compound, symmetry, method, electrical resistivity of a square nanowire 8 nm wide at 300 K (with SOC) [uOhm cm]
TlPd, P6/mmm, DFT (PBEsol), 14.2